DFT results

MS-B86bl gives B2Al2NP3 (P3m1, trigonal) a cell volume V of 109.2 Å³, a number of atoms in the cell of 8 and a volume per atom of 13.64 Å³. PBE+U gives BiNiWO6 (C2/m) a volume of the unit cell of 468.0 Å³, a number of formula units Z of 4 and a volume per atom of 13.00 Å³. PBEsol gives cubic GeTe a unit-cell volume of 205.6 Å³ and a number of atoms in the cell of 8. GFN1-xTB (tight binding) gives Ge2C3 (I-4m2, tetragonal) a cell volume (Z = 4) of 216.2 Å³.